With HSE06 fit to orders, Monte Carlo, we obtain for MnTcO3 (No. 155) (transition: Néel) an antiferromagnetic ordering temperature T_N by HSE06 total-energy mapping of 348 K.